Compound	Symmetry	Method	Remark	Result
Mg₆GeN₂S	P4/mmm	HSE06 hybrid DFT	-	net moment per formula unit 0.00 μB
FeCo₂Ni	P4/mmm	r2SCAN meta-GGA	-	total magnetic moment 7.1 μB per formula unit
Bi₂MgTe₄	Cmc2₁	r2SCAN+rVV10	-	total spin moment per formula unit 0.00 μB
PbNiSi₂O₆	C2/c	r2SCAN+U	-	net moment per formula unit 0.00 μB
MnRuIrSb	F4̄3m	r2SCAN meta-GGA	-	total spin moment 5.0 μB/formula unit
antiperovskite K₃OCl	-	DFT (PBE)	-	total spin moment per formula unit 0.00 μB
CrPt₁₂Ga₃	P4/mmm	r2SCAN meta-GGA	-	total spin moment 0.00 μB/formula unit
Y₃CoNi₂	P4/mmm	HSE06 hybrid DFT	other calculations of this phase find no net moment	total magnetic moment 1.56 μB/formula unit
K₂CuC₂O₆	Fdd2	DFT (PBEsol)	-	total spin moment per formula unit 1.00 μB
Mg₂Cu₇Ag₃	R3̄m	r2SCAN meta-GGA	-	net magnetic moment per formula unit 0.00 μB
BeInAl₂AsSe₄	P1	r2SCAN+rVV10	-	net moment 0.00 μB per formula unit
Ca₁₂Bi₇Ge₁₂AsO₄₈	R3̄	r2SCANh	-	magnetic moment per formula unit 0.00 μB
Bi₂CdO₄	P1̄	r2SCAN meta-GGA	-	magnetic moment 0.00 μB per formula unit
CoNi2Zn	P4mm	HSE06 hybrid DFT	another spin order may be lower	net magnetic moment 3.51 μB/formula unit
Si₂O₃F₂	P321	r2SCAN meta-GGA	-	magnetic moment 0.00 μB/formula unit
Cs₃RuO₄	I4/mmm	SCAN	another spin order may be lower	net moment per formula unit 1.00 μB